Within r2SCAN+U, Rb2Cr2O(AsO4)2 (Pnma) is found to have an electron effective mass mn* (density of states) of 3.2 m₀, a NC (300 K) of 1.4e+20 cm⁻³, a gap to the next-higher conduction band in the same spin channel of 0.00 eV, an E_CBM(opposite spin) − E_CBM of 0.04 eV, a mh of 5.9 m₀ and a density of states effective mass of holes of 3.5 m₀. Within PBEsol, CuCNSe (R3m) is found to have a heat of formation of 0.3 eV per atom.